{"compound": "MnPt2Al4", "space_group": "R-3m", "method": "LDA", "E_form [eV/atom]": -0.79}
{"compound": "ordered In₀.₇₅Al₀.₂₅Sb", "space_group": "P4̄3m", "method": "HSEsol", "calculated direct band gap [eV]": 0.90, "calculated band gap in the presence of spin-orbit coupling [eV]": 0.65, "crystallographic density Dx [g/cc]": 5.48, "decomposition energy ΔEd (compound minus competing phases) [meV per atom]": 7}